DFT results

At the r2SCAN level, SrCeV₂O₈ (No. 119) shows an energy above the hull (EAH) of 0.0 meV per atom, an E_coh of 6.23 eV atom⁻¹ and a mass per unit volume of 4.39 g/cc.